- Al2 Sr1 Te4 in I422, #97: DFT-r2SCAN volume of the unit cell (Z = 2) 474.4 Å³, volume per atom 33.88 Å³
- Ba1 Bi2 Li2 in I4/mmm, #139: r2SCAN+rVV10 volume of the unit cell (Z = 4) 556.8 Å³
- Ge3 Sc4 in I-43d, #220: DFT-r2SCAN volume of the unit cell (28 atoms) 562.8 Å³
- Co2 Y13 in P-1, #2: DFT-r2SCAN volume of the unit cell 458.6 Å³, number of atoms in the cell 15